We ran DFT-r2SCAN on the (120) surface of Zn2SnGeN4 (space group Pmn21) (ending in ZnN over Sn, N and ZnN) and found that its occupied surface-state level above the bulk VBM is 0.13 eV, its unoccupied surface-state position below the conduction band edge is 0.13 eV and its isotropic part of the surface stress tensor (positive for tension) is -0.4 N/m.
We ran DFT-HSE06 on barium gallium aluminum oxide (BaGaAlO4) (space group #173) and found that its calculated smallest direct band-gap energy E_g,dir is 5.50 eV.
When AlAgSSe (space group #9) is calculated with DFT-HSE06, the formation energy per atom is -0.83 eV/atom.
When the (0001) facet of Ni-In-Ga compound Ni3InGa2 (space group #191) (without spin polarization) is calculated with DFT-r2SCAN, the electron work function is 4.35 eV.
We ran DFT-r2SCAN on La4Ag3Zn2 (space group P-3m1) and found that its mean atoms-in-molecules (AIM) basin volume for La is 24.9 Å3, its mean atoms-in-molecules (AIM) basin volume for Ag is 26.7 Å3 and its mean atoms-in-molecules (AIM) basin volume for Zn is 25.1 Å3.
When strontium molybdenum fluoride (SrMoF6) (space group #12) is calculated with r2SCAN+U shifted to the HSE06 gap, the refractive index for 589 nm light polarised at an angle of 48° to the a-axis is 1.43, the refractive index at 35° from [001] at a wavelength of 589 nm is 1.46 and the real part of the refractive index at 589 nm with the electric field 33° off the b axis is 1.46.
We ran r2SCAN with HSE06 band edges on an O monovacancy in ZrCuSiAs-type ZnLaAsO (space group #129) (defect formation energy minimized over growth conditions) (remark: further charges may be stable) and found that its formation energy for E_F in the middle of the band gap is 1.11 eV.
When the La-Ru-Al-Sn compound La3RuAl3Sn2 (space group #189) is calculated with DFT-r2SCAN, the ε_1 at 633 nm is 13 and the ε_2 at 633 nm is 22.
When a-Zr69Ca19B7P5 is calculated with DFT-r2SCAN (remark: a learned potential made the glass; the alloy has partly unmixed), the ρ_KG(300 K) is 210 μΩ-cm.
We ran DFT-r2SCAN on a C-on-N substitution neighboring a Ga-on-Al substitution in 2H-AlN (remark: C_N–Ga_Al(+5) may not be converged; C_N(+5) may not be converged) and found that its complex binding energy (positive = bound) for (C_N–Ga_Al)^••••• from C_N^••••• + Ga_Al^× is 0.84 eV.
When BiLi2RbBr3Cl3 (space group #1) (+1% biaxial strain parallel to (100)) is calculated with DFT-PBEsol (remark: without LO-TO splitting), the top zone-centre optical mode is 279 cm⁻¹.
When the (100) surface of YPt3B (space group P4mm) (ending in YPt over Pt2B and, on the other side, ending in Pt2B over YPt) is calculated with DFT-r2SCAN, the average surface energy is 1.91 J m⁻² and the mean surface stress (f_xx + f_yy)/2 (tension positive) is 2.5 N/m.
When conduction electrons in SnSO4 (space group #62) is calculated with r2SCAN + SOC, the Seebeck coefficient at 900 K and a carrier concentration of 1e+18 cm⁻³ is -710 μV/K, the Seebeck coefficient at 900 K and a carrier concentration of 1e+19 cm⁻³ is -512 μV/K, the Seebeck coefficient at 900 K and a carrier concentration of 1e+20 cm⁻³ is -316 μV/K and the Seebeck coefficient at 900 K and a carrier concentration of 1e+21 cm⁻³ is -139 μV/K.
We ran r2SCAN+U on lithium manganese iron fluoride (LiMnFeF6) (space group #150) (remark: without LO-TO splitting) and found that its top zone-centre optical mode is 547 cm⁻¹.
We ran r2SCAN + SOC on hole-type charge carriers in ordered Sr0.5Ca1.5Ge (space group #26) (remark: The undoped crystal's own electrons and holes change the coefficient by 10 μV/K or more up to 10¹⁸ per cm³ at 600 K and up to 10¹⁹ at 900 K, and the second set's often at heavier doping and lower temperature too. Those values, of which some even have their sign reversed, hang on the gap, and on giving electrons and holes the same relaxation time. r2SCAN usually makes a gap too narrow. HSE06 gives these bands a gap of 0.81 eV) and found that its (PF/τ)_max (300 K) is 6.6 ×10¹⁰ W/(m K² s), its (PF/τ)_max (600 K) is 16 ×10¹⁰ W/(m K² s) and its (PF/τ)_max (900 K) is 23 ×10¹⁰ W/(m K² s).
We ran DFT-HSE06 on V on Cu's site in BaCu6Ge2S8 (space group Pbcm) (site 8e at 0.05 0.0 0.63) and found that its (+2/+1) thermodynamic transition level above the valence band edge is 0.02 eV, its (+2/+1) thermodynamic transition level below the conduction band edge is 2.06 eV, its (+1/0) thermodynamic transition level above the valence band edge is 1.70 eV, its (+1/0) thermodynamic transition level below the conduction band edge is 0.39 eV, its (0/−1) thermodynamic transition level above the valence band edge is 1.82 eV and its (0/−1) thermodynamic transition level below the conduction band edge is 0.27 eV.